First-principles data

AsP (space group C2/m, monoclinic), two-dimensional crystal, layer count 1 | rVV10 | cleaving energy: 0.3 J/m^2
InGaSTe (space group R3m), sheet, 2 layers | r²SCAN+D3(BJ) | cleaving energy: 0.3 J/m^2
USbAsO6 (space group Cm), sheet, 2 layers | r²SCAN+D3(BJ) | cleaving energy: 0.6 J/m^2
OsTlOCl4 (space group C2/m), sheet, 1 layer | r²SCAN+rVV10 | cleaving energy: 0.3 J/m^2
InAt3 (space group C2/m, monoclinic), two-dimensional crystal, 2 layers thick | HSE06+D3 | cleaving energy: 0.1 J/m^2
BiScTe3 (space group R3m, rhombohedral), two-dimensional crystal, 2 layers thick | LDA (remark: doubtful) | cleaving energy: 0.5 J/m^2
Mg2SeI2 (space group P-3m1, trigonal), two-dimensional crystal, 3 layers thick | rVV10 | cleaving energy: 0.3 J/m^2
ordered PtSe1.5Te0.5 (space group C2/m, monoclinic), two-dimensional crystal, 3 layers thick | rVV10 | cleaving energy: 0.6 J/m^2
ordered GaSe0.75S0.25 (space group Cm, monoclinic), two-dimensional crystal, 2 layers thick | r²SCAN+D3(BJ) | cleaving energy: 0.3 J/m^2
WReS4 (space group P-1, triclinic), two-dimensional crystal, 2 layers thick | rVV10 | cleaving energy: 0.5 J/m^2
Hf2ZrS4Te2 (space group C2/m), sheet, 1 layer | rVV10 | cleaving energy: 0.3 J/m^2
SnAsSe3 (space group P63mc), sheet, 2 layers | r²SCAN+D3(BJ) | cleaving energy: 0.4 J/m^2
AlB7N4P4 (space group Cm, monoclinic), two-dimensional crystal, 2 layers thick | rVV10 (remark: doubtful) | cleaving energy: 0.5 J/m^2
Mg2VI6 (space group C2/m, monoclinic), two-dimensional crystal, layer count 1 | MACE-MPA-0+D3(BJ) (machine-learned potential) | cleaving energy: 0.2 J/m^2
ZrOTe (space group P4/nmm, tetragonal), two-dimensional crystal, layer count 1 | rVV10 | cleaving energy: 0.4 J/m^2
GeAs2 (germanium diarsenide) (space group Pbam, orthorhombic), two-dimensional crystal, layer count 1 | r²SCAN+D3(BJ)-ATM | cleaving energy: 0.3 J/m^2